Computed values

With r²SCANh, we obtain for Na₂PdH₂ (I4/mmm) a unit cell volume (10 atoms) of 140.7 Å³.